trizinc diphosphide [Ia-3] by PBE => unit-cell volume (Z = 16) 1502 Å³, volume per atom 18.78 Å³
ZrCdTl6 [P4/mmm] by r2SCAN => unit-cell volume (Z = 1) 213.1 Å³